Computed values

| Crystal | Symmetry | System | Functional | Remark | Result |
|---|---|---|---|---|---|
| zeta-vanadium pentoxide | - | 600 K | DFT-r2SCAN | - | κ_L,a 1.8 W/(m·K); b-axis lattice thermal conductivity 4.2 W/(m·K); lattice part of the thermal conductivity along c 2.4 W/(m·K) |
| NiPt | No. 166 | - | DFT-PBEsol | - | electron-phonon coupling strength in the minority spin channel 0.45; transport e-ph coupling strength of minority-spin electrons 0.49 |
| CaGe2Ir2 | No. 139 | - | DFT-HSE06 | - | density of electronic states g(E) within roughly 0.2 eV on either side of the Fermi level 0.474 states/eV per atom |
| monoclinic rubidium tantalate | - | Ba_Rb defect, 4i site at (0.34, 0, 0.26), under the growth conditions most favorable for the defect | r²SCAN with HSE06 band edges | further charges may be stable | formation energy (E_F = E_g/2) -0.90 eV |